DFT results

With r2SCAN, we obtain for Sr2Pt3Ga4Sn (P-4m2) (remark: metallic, and in good metals electrons carry most of the heat) a bulk over shear modulus of 4.08, a longitudinal sound speed of 3.62 km/s, a transverse sound speed of 1.55 km/s, a mean sound speed of 1.76 km/s, a Debye temperature of 191 K and a minimum lattice thermal conductivity of 0.50 W/(m K).

Calculations on triclinic C8H16N2O12Se2V2 (P-1) with r2SCAN+rVV10 yield a bulk over shear modulus of 2.30, a longitudinal sound speed of 4.16 km/s, a transverse sound speed of 2.18 km/s, a mean sound speed of 2.44 km/s, a Debye temperature of 341 K and a minimum lattice thermal conductivity of 1.0 W/(m K).

With r2SCAN, we obtain for orthorhombic Fe5Ir7 (Cmmm) (remark: metallic, and in good metals electrons carry most of the heat) a bulk over shear modulus of 1.94, a longitudinal sound speed of 5.14 km/s, a transverse sound speed of 2.84 km/s, a mean sound speed of 3.17 km/s, a Debye temperature of 397 K and a minimum lattice thermal conductivity of 1.1 W/(m K).

Calculations on Sc4FeCo (P4/mmm) with r2SCAN (remark: metallic, and in good metals electrons carry most of the heat) yield a bulk over shear modulus of 1.74, a longitudinal sound speed of 5.40 km/s, a transverse sound speed of 3.08 km/s, a mean sound speed of 3.42 km/s, a Debye temperature of 379 K and a minimum lattice thermal conductivity of 0.89 W/(m K).

With r2SCAN+rVV10, we obtain for tetragonal Ca4YSe5 (I4/m) (remark: metallic, and in good metals electrons carry most of the heat) a bulk over shear modulus of 1.49, a longitudinal sound speed of 5.17 km/s, a transverse sound speed of 3.08 km/s, a mean sound speed of 3.41 km/s, a Debye temperature of 347 K and a minimum lattice thermal conductivity of 0.74 W/(m K).

With r2SCAN, we obtain for cubic TiFeRuIr (F-43m) (remark: metallic, and in good metals electrons carry most of the heat) a bulk over shear modulus of 2.01, a longitudinal sound speed of 5.84 km/s, a transverse sound speed of 3.19 km/s, a mean sound speed of 3.56 km/s, a Debye temperature of 440 K and a minimum lattice thermal conductivity of 1.2 W/(m K).

Calculations on monoclinic SrFeF4 (C2/c) with r2SCAN+U yield a bulk over shear modulus of 2.55, a longitudinal sound speed of 5.19 km/s, a transverse sound speed of 2.63 km/s, a mean sound speed of 2.95 km/s, a Debye temperature of 361 K and a minimum lattice thermal conductivity of 0.98 W/(m K).

Calculations on La3BiS2 (P-3m1) with r2SCAN+rVV10 (remark: metallic, and in good metals electrons carry most of the heat) yield a bulk over shear modulus of 1.87, a longitudinal sound speed of 4.33 km/s, a transverse sound speed of 2.42 km/s, a mean sound speed of 2.69 km/s, a Debye temperature of 262 K and a minimum lattice thermal conductivity of 0.55 W/(m K).

With r2SCAN, we obtain for hexagonal Zr3Ni2RuGa3 (P-62m) (remark: metallic, and in good metals electrons carry most of the heat) a bulk over shear modulus of 2.07, a longitudinal sound speed of 5.66 km/s, a transverse sound speed of 3.07 km/s, a mean sound speed of 3.42 km/s, a Debye temperature of 405 K and a minimum lattice thermal conductivity of 1.0 W/(m K).

With r2SCAN, we obtain for orthorhombic MgRuP (Pnma) (remark: metallic, and in good metals electrons carry most of the heat) a bulk over shear modulus of 2.07, a longitudinal sound speed of 6.62 km/s, a transverse sound speed of 3.59 km/s, a mean sound speed of 4.00 km/s, a Debye temperature of 488 K and a minimum lattice thermal conductivity of 1.3 W/(m K).

With r2SCAN, we obtain for La2HfVN5 (Cmc21) a bulk over shear modulus of 2.21, a longitudinal sound speed of 5.45 km/s, a transverse sound speed of 2.90 km/s, a mean sound speed of 3.24 km/s, a Debye temperature of 397 K and a minimum lattice thermal conductivity of 1.1 W/(m K).

With r2SCAN, we obtain for tetragonal Ti5NiIr4 (P4/mmm) (remark: metallic, and in good metals electrons carry most of the heat) a bulk over shear modulus of 2.90, a longitudinal sound speed of 5.24 km/s, a transverse sound speed of 2.55 km/s, a mean sound speed of 2.86 km/s, a Debye temperature of 349 K and a minimum lattice thermal conductivity of 0.96 W/(m K).

With r2SCAN+rVV10, we obtain for triclinic C10H6BrN3S (P-1) a bulk over shear modulus of 2.52, a longitudinal sound speed of 3.03 km/s, a transverse sound speed of 1.54 km/s, a mean sound speed of 1.73 km/s, a Debye temperature of 227 K and a minimum lattice thermal conductivity of 0.66 W/(m K).

Calculations on trigonal SrEuZn2O2S2 (P3m1) with r2SCAN yield a bulk over shear modulus of 2.23, a longitudinal sound speed of 4.68 km/s, a transverse sound speed of 2.48 km/s, a mean sound speed of 2.77 km/s, a Debye temperature of 310 K and a minimum lattice thermal conductivity of 0.76 W/(m K).

With r2SCAN, we obtain for orthorhombic MnRh5 (Cmmm) (remark: metallic, and in good metals electrons carry most of the heat) a bulk over shear modulus of 1.75, a longitudinal sound speed of 5.95 km/s, a transverse sound speed of 3.39 km/s, a mean sound speed of 3.77 km/s, a Debye temperature of 468 K and a minimum lattice thermal conductivity of 1.2 W/(m K).

With r2SCAN, we obtain for trigonal Ba6CuAu (P-31c) (remark: metallic, and in good metals electrons carry most of the heat) a bulk over shear modulus of 1.63, a longitudinal sound speed of 2.31 km/s, a transverse sound speed of 1.34 km/s, a mean sound speed of 1.49 km/s, a Debye temperature of 118 K and a minimum lattice thermal conductivity of 0.20 W/(m K).